Calculated properties

With SOGGA11, we obtain for PbFBr in Cmcm (started as P21/m) (remark: doubtful: it includes the strain energy of another functional's geometry) an E_form of -1.39 eV per atom.
Calculations on AlVO4 (aluminium orthovanadate) in P3121 with r²SCAN+D4 yield a total magnetic moment per atom of 0.00 μB per atom.